Simulation summary

r²SCAN predicts that La5IrIn (space group P4/mmm) has a states at the Fermi level per eV per atom of its element (La 5d) of 1.12, a states at the Fermi level per eV per atom of its element (La 4f) of 0.14, a states at the Fermi level per eV per atom of its element (Ir 5d) of 0.34, a states at the Fermi level per eV per atom of its element (In 5s) of 0.008 and a states at the Fermi level per eV per atom of its element (In 5p) of 0.33.
HSE predicts that a Mn_Al center in amorphous aluminum-oxygen (40 at.% Al and 60 at.% O) (average over sites) (remark: this method failed its lab check; a learned potential made the glass) has an effective correlation energy U (charge 0) of 1.86 eV.
r²SCAN gives orthorhombic SrMn6Ge6 (space group #65) an elastic constant (C44) of 40.8 GPa, an elastic constant (C55) of 54.5 GPa and an elastic constant (C66) of 33.6 GPa.
r2SCAN+rVV10 shifted to the HSE06 gap predicts that monoclinic BaYAgTe3 (space group #11) has a refractive index at 589 nm (at 37° from c) of 3.04, a refractive index at 589 nm (along b) of 3.13 and a refractive index at 589 nm (at 52° from a) of 3.16.
r2SCAN shifted to the HSE06 gap + spin-orbit coupling predicts that orthorhombic CsRbPb2Bi2 (space group #44) has a calculated onset above band gap of 0.35 eV, an onset of direct absorption at 10 per μm of 1.08 eV, a direct absorption at 589 nm of 63 per μm and an efficiency of an ideal solar cell 0.5 μm thick by direct absorption of 9.9 %.
r2SCAN+rVV10 gives trigonal Mn2TiS6 (0001) (space group #164) (outermost layer S, subsurface Mn, S and S, from the bulk band edges) a surface electron affinity of 5.80 eV.
r2SCAN with HSE06 band edges gives Sn on AlGaAs2(110) (remark: this method failed a lab check: a barrier's change between two contacts on one III–V crystal; this method failed a lab check: a barrier's change between two nitrides or other such compounds on Si or Ge) an electron barrier of 0.956 eV and a hole barrier of 0.783 eV.
r²SCAN predicts that orthorhombic ZrTiMo (031) (space group #74) has a surface energy of 2.36 J/m2.
r²SCAN predicts that monoclinic La2RhPdZn (space group #11) has a calculated band gap of 0.00 eV.
rVV10 gives rhombohedral Li2MoBr6 (space group #148) a lowest optical phonon at the zone centre (negative if imaginary) of 61.54 cm⁻¹.
r²SCAN gives orthorhombic Ca3RhSi3 (space group #63) a mean Bader basin volume (Ca) of 14.2 Å³, a mean Bader basin volume (Rh) of 26.9 Å³ and a mean Bader basin volume (Si) of 25.8 Å³.
r2SCAN+U predicts that triclinic nickel dichromate (space group #2) (temperature: 300) has a free path beyond which half of the heat is carried at 300 K by the Boltzmann equation in r2SCAN+U of 9.4 nm.